Simulation summary

1. Be2GeSiP4 [I-4, no. 82], point defect O_P, growth conditions most conducive to defect formation: r²SCAN with HSE06 band edges formation energy for EF in the middle of the band gap 3.20 eV
2. Th2Mo2O7 [Fd-3m, no. 227]: r²SCAN+U net magnetization per magnetic atom after relaxation of the spin directions 0.00 μ_B